[r2SCAN+rVV10] Ba2As2S5 [Pca21]: bulk modulus = 31 GPa